DFT results

Calculations on CuZn2(AsO4)2 (P-1) with r²SCAN yield a Vzz at the Cu nucleus of -9.01 ×10²¹ V/m², an EFG asymmetry (Cu) of 0.18, a magnitude of e²qQ/h at the Cu site of 47.9 MHz, a frequency of the uppermost Cu NQR line of 24.1 MHz, a Vzz at the Zn nucleus of -3.18 ×10²¹ V/m² and an EFG asymmetry (Zn) of 0.77.
With r²SCAN, we obtain for LiCu2Sn (P63/mmc) a bulk modulus B0 of 86 GPa.
With r2SCAN+SOC, we obtain for electron carriers in SrCuSbOSe2 (P21/m) (remark: The undoped crystal's own electrons and holes change the coefficient by 10 μV/K or more up to 10¹⁸ per cm³ at 900 K, and the second set's often at heavier doping and lower temperature too. Those values hang on the gap, and on giving electrons and holes the same relaxation time. r2SCAN usually makes a gap too narrow. HSE06 gives these bands a gap of 1.78 eV) a thermopower S with 1e+18 carriers/cm³ at 900 K of -616 uV/K, a thermopower S with 1e+19 carriers/cm³ at 900 K of -432 uV/K, a thermopower S with 1e+20 carriers/cm³ at 900 K of -237 uV/K and a thermopower S with 1e+21 carriers/cm³ at 900 K of -74 uV/K.
Calculations on Cs2ThI4Br2 (C2/m) with r2SCAN+rVV10 yield a Vzz at the Cs nucleus of -1.70 ×10²¹ V/m², an EFG asymmetry (Cs) of 0.26, a magnitude of e²qQ/h at the Cs site of 0.141 MHz, a frequency of the uppermost Cs NQR line of 0.030 MHz, a Vzz at the Th nucleus of -17.2 ×10²¹ V/m² and an EFG asymmetry (Th) of 0.03.
With mTASK, we obtain for Mg2CdHgS2Se2 (Pmm2) (+3% biaxial strain in the (010) plane, other dimensions held) a calculated direct band gap of 2.498 eV.
With r²SCAN, we obtain for Li2YGe2 (I4/mmm) a magnetization M of 0.0 μB/atom.
Calculations on Ba2Al2S5 (C2/c) with r2SCAN+rVV10 yield an electron effective mass m* of 0.79 m_e.
With r²SCAN, we obtain for Y12Co5Te (Immm) a plasma energy of 1.41 eV, a Fermi-surface rms average of vF of 1.98 ×10⁵ m/s, a product of electrical resistivity ρ and carrier mean free path λ of 55.7 ×10⁻¹⁶ Ω m², a smallest intraband plasma frequency of 0.98 eV, a largest principal plasma frequency of 1.78 eV and a ρλ product along the best axis of 39.1 ×10⁻¹⁶ Ω m².
With r²SCAN, we obtain for NaBeVSe3 (Cmcm) a V local moment of 1.85 Bohr magnetons.
Calculations on Mg2MoO4 (P4122) with r2SCAN+U yield an average phonon frequency of the Mg atoms of 337 cm^-1, an average phonon frequency of the Mo atoms of 237 cm^-1 and an average phonon frequency of the O atoms of 455 cm^-1.
Calculations on TiV3Fe4 (P4/mmm) with r²SCAN yield a Ti local moment of -0.80 Bohr magnetons.
With r2SCAN+U, we obtain for Pu2TeF4 (R-3m) an energy above the convex hull of 8 meV per atom and a density of 9.54 g/cm3.
With r²SCAN, we obtain for Ca2RhTaO6 (P21/c) a 44 component of the elastic stiffness tensor in Voigt notation of 85.4 GPa, a 55 component of the elastic stiffness tensor in Voigt notation of 68.2 GPa, a 66 component of the elastic stiffness tensor in Voigt notation of 131 GPa, a 15 component of the elastic stiffness tensor in Voigt notation of -4.0 GPa, a 25 component of the elastic stiffness tensor in Voigt notation of -9.9 GPa and a 35 component of the elastic stiffness tensor in Voigt notation of 25.3 GPa.
Calculations on Ni substituting for Zn in Zn3BeS4 (I-42m) (site 2a at 0 0 0) with r2SCAN with HSE06 band edges yield a no. of unpaired electrons for defect charge +1 of 3, a no. of unpaired electrons for defect charge 0 of 2 and a no. of unpaired electrons for defect charge -1 of 1.
With r²SCAN, we obtain for Y2CoNiSn4 (Pm) a magnetization M of 0.0 μB/atom.
Calculations on FeRhIr2 (Pmm2) with r²SCAN yield a formation enthalpy of -0.1 eV/atom.